Calculated properties

Crystal & Symmetry & Case & Functional & Result \\
\hline
orthorhombic AgScSnS4 & Imma & - & DFT (r2SCAN) & cell volume per atom 22.3 Å^3/atom \\
trigonal Cd4STe3 & P3m1 & - & PET-MAD-S 1.6 (machine-learned potential) & ΔHf -0.60 eV atom⁻¹ \\
tetragonal CuFeAlO4 & P4_122 & - & r2SCAN+U & cell volume per atom 9.9 Å^3/atom \\
CoN & F-43m & -1% biaxial strain in the (110) plane & DFT (r2SCAN) & calculated bandgap 0.00 eV \\